Calculated properties

With r²SCAN, we obtain for SiO2 (silica) [P6_422, no. 181] a cell volume V of 123.0 Å³ and a number of atoms in the cell of 9.
With PET-OMat-S (machine-learned potential), we obtain for TaP2 (tantalum diphosphide) [Immm, no. 71] a cell volume V (Z = 4) of 193.8 Å³ and a volume per atom of 16.15 Å³.
With GGA-PBEsol, we obtain for Cu2ZnO3 [Pmmn, no. 59] a cell volume V of 121.8 Å³ and a number of atoms in the cell of 12.
Calculations on orthorhombic copper germanium selenide with PET-OMat-S (machine-learned potential) yield a cell volume V (Z = 2) of 267.8 Å³.
With LDA, we obtain for Pb6S3Se2Te [P3m1, no. 156] a cell volume V of 393.2 Å³ and a number of atoms in the cell of 12.
With PET-OMat-S (machine-learned potential), we obtain for In2AlAs3 [P3m1, no. 156] a cell volume V of 165.0 Å³, a number of formula units Z of 1 and a volume per atom of 27.50 Å³.
With PET-MAD-S 1.6 (machine-learned potential), we obtain for B1 zirconium nitride a cell volume V of 97.33 Å³, a number of atoms in the cell of 8 and a volume per atom of 12.17 Å³.
Calculations on ordered Cd0.2Hg0.4Zn0.4S [Imm2, no. 44] with PET-OMAD-S (machine-learned potential) yield a cell volume V of 451.9 Å³, a number of atoms in the cell of 20 and a volume per atom of 22.60 Å³.